At the r2SCAN+rVV10 level, a sheet of ordered W₀.₅Mo₀.₅Te₂ (#31) (4 layers thick) shows a cleavage energy of 0.35 J/m². According to rev-vdW-DF2, a sheet of MnP₂SnS₆ (#5) (2 layers thick) has a cleavage energy of 0.27 J/m². According to rVV10, a sheet of SnPb3O4 (I4mm) (2 layers) has a cleavage energy of 0.52 J/m². According to PBE+D3(BJ), a sheet of Janus PtSSe (#156) (3 layers thick) has a cleavage energy of 0.74 J/m². At the LDA level, a sheet of Bi₂Te₂Se (#166) (2 layers thick) shows a cleavage energy of 0.36 J/m². At the CHGNet 0.3.0+D3(BJ) (machine-learned potential) level, a sheet of MoSSe (#164) (3 layers thick) shows a cleavage energy of 0.52 J/m². According to PET-MAD-S 1.6+D3(BJ) (machine-learned potential), a sheet of BiInSe₃ (#160) (3 layers thick) has a cleavage energy of 0.40 J/m². At the rev-vdW-DF2 level, a sheet of boron arsenide (BAs) (#187) (2 layers thick) shows a cleavage energy of 0.31 J/m².